When TlPO3 (C222_1) is calculated with r2SCAN+rVV10, the magnetic moment is 0.00 μB/atom.
We ran PBEsol on Rh2IrZnAl2 (P-3m1) and found that its resistivity at 300 K is 3.0 μΩ cm.